{"compound": "Ba₃Cu₄As₄", "space_group": "C2/m, no. 12", "method": "r2SCAN", "bulk modulus K [GPa]": 49}
{"compound": "CuTlTe₂", "space_group": "I-42d, no. 122", "method": "LDA", "bulk modulus K [GPa]": 49}
{"compound": "Zn₃CoO₄", "space_group": "Pmn2₁, no. 31", "method": "r2SCAN+U", "bulk modulus K [GPa]": 149}
{"compound": "GaSiSe3", "space_group": "P-31m", "method": "r2SCAN+rVV10", "bulk modulus K [GPa]": 36}
{"compound": "C₁₆H₁₈N₂O₉", "space_group": "P1, no. 1", "method": "r2SCAN+rVV10", "bulk modulus K [GPa]": 17}
{"compound": "NiAgIn₂", "space_group": "P2₁/m, no. 11", "method": "PBEsol", "bulk modulus K [GPa]": 91}
{"compound": "LaRuSnSi", "space_group": "P2₁/m, no. 11", "system": "in the LaRuGeSi lattice", "method": "r2SCAN", "bulk modulus K [GPa]": 165}
{"compound": "YHf₂Zr₆Al₃", "space_group": "P4mm, no. 99", "method": "r2SCAN", "bulk modulus K [GPa]": 95}
{"compound": "HfZnAl₂", "space_group": "I4/mmm, no. 139", "method": "SevenNet-l3i5 (machine-learned potential)", "bulk modulus K [GPa]": 99}
{"compound": "Hf₄PdCu", "space_group": "Cmmm, no. 65", "method": "r2SCAN", "bulk modulus K [GPa]": 135}
{"compound": "half-Heusler MnPtSn", "space_group": "F-43m, no. 216", "method": "r2SCAN", "bulk modulus K [GPa]": 115}
{"compound": "Li2Mg9HfW4O24", "space_group": "R3", "method": "r2SCAN+U", "bulk modulus K [GPa]": 148}
{"compound": "SrIrSi₂", "space_group": "Cmcm, no. 63", "method": "r2SCAN", "bulk modulus K [GPa]": 106}
{"compound": "Ti₄PdZn", "space_group": "P4/mmm, no. 123", "method": "r2SCAN", "bulk modulus K [GPa]": 135}
{"compound": "Sc₃Sb₂S", "space_group": "P-3m1, no. 164", "method": "r2SCAN+rVV10", "bulk modulus K [GPa]": 81}
{"compound": "B2 NiAl", "space_group": "Pm-3m", "method": "r2SCAN", "bulk modulus K [GPa]": 178, "measured": "bulk modulus 166 GPa"}
{"compound": "VMoP₂", "space_group": "P-6m2, no. 187", "method": "r2SCAN", "bulk modulus K [GPa]": 204}
{"compound": "Y₂ZrN₃", "space_group": "C2/m, no. 12", "method": "r2SCAN", "bulk modulus K [GPa]": 200}
{"compound": "Rb₂KRhF₆", "space_group": "Fm-3m, no. 225", "method": "r2SCAN", "bulk modulus K [GPa]": 43}
{"compound": "Cs₅ScWO₄(BO₃)₂", "space_group": "P2₁, no. 4", "method": "r2SCAN", "bulk modulus K [GPa]": 16}
{"compound": "Hf₄Al₃", "space_group": "P6/mmm, no. 191", "method": "r2SCAN", "bulk modulus K [GPa]": 123}
{"compound": "γ′-Fe₃NiN", "method": "r2SCAN", "bulk modulus K [GPa]": 205}
{"compound": "LiScTeSe", "space_group": "P3m1, no. 156", "method": "r2SCAN", "bulk modulus K [GPa]": 41}
{"compound": "CaAl2B28", "space_group": "P1", "method": "r2SCAN", "bulk modulus K [GPa]": 193}
{"compound": "Sn₂Ge₂Pb₃", "space_group": "R3m, no. 160", "method": "PET-OMAD-S (machine-learned potential)", "bulk modulus K [GPa]": 38}
{"compound": "RhIr3", "space_group": "Fmmm", "method": "PBEsol", "bulk modulus K [GPa]": 367}
{"compound": "ZrCu3S4", "space_group": "P-43m", "method": "PBEsol", "bulk modulus K [GPa]": 37}
{"compound": "CuMgInF₆", "space_group": "P4₂nm, no. 102", "method": "r2SCAN", "bulk modulus K [GPa]": 84}
{"compound": "PtSnO₄", "space_group": "Pnma, no. 62", "method": "r2SCAN+rVV10", "bulk modulus K [GPa]": 148}
{"compound": "CoZnGa", "space_group": "P4/nmm, no. 129", "method": "r2SCAN", "bulk modulus K [GPa]": 136}
{"compound": "NaPb₄B₃N₆", "space_group": "Im-3m, no. 229", "method": "HSE06", "bulk modulus K [GPa]": 81}
{"compound": "Mn₃Cr₂V(PO₄)₆", "space_group": "P1, no. 1", "method": "r2SCAN+U", "bulk modulus K [GPa]": 141}